According to PBEsol+U, CaCoS₂O₈ (space group C2/m, no. 12) (remark: other calculations of this phase find no net moment) has a magnetic moment of 3.0 μB per formula unit.
At the r²SCAN level, MgAl2Si2 (space group P-3m1) shows a magnetic moment of 0.00 μB per formula unit.
At the HSE06 level, Li8GeO6 (space group P31m) shows a magnetic moment of 0.00 μB per formula unit.
According to HSE06, Eu₂ZnIn₃ (space group Cm, no. 8) (remark: another spin order may be lower) has a magnetic moment of 14.09 μB per formula unit.
At the r²SCAN level, Sr₃NiPd₅ (space group P-3m1, no. 164) shows a magnetic moment of 0.00 μB per formula unit.
According to HSE06, Ge₂Se₃ (space group P-31m, no. 162) has a magnetic moment of 0.00 μB per formula unit.
At the r²SCAN level, VCuSi₂ (space group I-4m2, no. 119) shows a magnetic moment of 0.00 μB per formula unit.
According to r²SCAN, PdPtB (space group Fdd2, no. 43) has a magnetic moment of 0.00 μB per formula unit.
At the r2SCAN+rVV10 level, MnGaAlSe₄ (space group I-4, no. 82) shows a magnetic moment of 0.00 μB per formula unit.
At the r²SCAN level, Lu₁₅RuW₈O₄₈ (space group P2, no. 3) (remark: the magnetic order is undecided) shows a magnetic moment of 5.00 μB per formula unit.
According to r²SCAN, CeV₂O₅ (space group Pbam, no. 55) has a magnetic moment of 4.0 μB per formula unit.
According to r²SCAN, Zr2I3Br3 (space group P-62m) has a magnetic moment of 0.00 μB per formula unit.
At the r2SCAN+U level, rhombohedral iron trifluoride (space group R-3c, no. 167) shows a magnetic moment of 0.00 μB per formula unit.
At the HSE06 level, LiCa7La16Sn8O48 (space group P-1) shows a magnetic moment of 0.00 μB per formula unit.
At the r²SCAN level, CuGa (space group Pnma, no. 62) shows a magnetic moment of 0.00 μB per formula unit.
At the r2SCAN+rVV10 level, Nb2Ni3P4 (space group P-62m) shows a magnetic moment of 0.00 μB per formula unit.